Computed values

| Formula | Symmetry | System | Functional | Remark | Result | observed |
|---|---|---|---|---|---|---|
| Y2Ag5F12 | C2/m, #12 | - | r²SCAN and HSE06 | has imaginary modes | electronic permittivity 3.01; refractive index 1.73; birefringence 0.307; reflectance below the gap 0.072; electronic polarisability 28.6 Å³ per formula unit; highest polar longitudinal frequency 523 cm-1 | - |
| indium monoselenide | C2/m, #12 | (100)-plane biaxial strain: -1.5% | DSH | - | calculated band gap 2.21 eV | unstrained InSe (ε and β): band gap 1.25 eV (298 K, direct, approximate) |
| AuZn12Ga6 | R-3, #148 | - | r²SCAN | - | width of hyperbolic range 0.00 eV; mean interband ε2 from 800 to 2500 nm 93 | - |
| wurtzite lithium fluoride | P6_3mc, #186 | - | HSE06 | - | calculated band gap 9.95 eV | LiF (Fm-3m): band gap 13.6 eV (direct) |
| C2H8Cl5Hg2N | P2_1/c, #14 | - | r²SCAN+SOC | - | valence spin splitting 0.00 meV; valence spin splitting coefficient α 0.00 eV Å; conduction spin splitting 0.00 meV; conduction spin splitting coefficient α 0.00 eV Å | - |
| La2Co2Ge | C2/c | - | r²SCAN | - | field gradient Vzz (La) 11.6 ×10²¹ V/m²; field gradient's asymmetry (La) 0.80; quadrupole coupling size (La) 58.0 MHz; highest NQR line (La) 11.6 MHz; field gradient Vzz (Co) 1.25 ×10²¹ V/m²; field gradient's asymmetry (Co) 0.98 | - |
| Tl4O3 | P2_1/m, #11 | holes in the valence band | r²SCAN+SOC | The undoped crystal's own electrons and holes change the coefficient by 10 μV/K or more up to 10¹⁸ per cm³ at 900 K, and the second set's often at heavier doping and lower temperature too. Those values hang on the gap, and on giving electrons and holes the same relaxation time. r2SCAN usually makes a gap too narrow. HSE06 gives these bands a gap of 1.19 eV | Seebeck coefficient at 900 K (doping 1e+18 per cm³) 201 μV/K; Seebeck coefficient at 900 K (doping 1e+19 per cm³) 498 μV/K; Seebeck coefficient at 900 K (doping 1e+20 per cm³) 315 μV/K; Seebeck coefficient at 900 K (doping 1e+21 per cm³) 146 μV/K | - |
| germanium nitride | Pnma, #62 | - | r²SCAN | - | density 6.38 g/cm³; energy above competing phases 226 meV/atom; cohesive energy 4.34 eV/atom | Ge3N4 (rhombohedral, R-3): density 5.25 g/cm³ (pycnometry) |
| CoNi | Pmmn, #59 | - | r²SCAN | - | formation energy 0.01 eV/atom | - |
| IrNb3S6 | P6322 | - | r²SCAN | - | formation energy -1.12 eV/atom | - |
| Zr4N5 | C2/m | - | r²SCAN | - | elastic constant (C44) 124 GPa; elastic constant (C55) 112 GPa; elastic constant (C66) 133 GPa; elastic constant (C15) -13.9 GPa; elastic constant (C25) -4.8 GPa; elastic constant (C35) 9.2 GPa | - |
| ordered LaPt2Sn0.5Ge1.5 | P-4m2, #115 | - | r²SCAN | - | mean Bader basin volume (La) 21.3 Å³; mean Bader basin volume (Pt) 23.4 Å³; mean Bader basin volume (Sn) 18.5 Å³; mean Bader basin volume (Ge) 16.0 Å³ | - |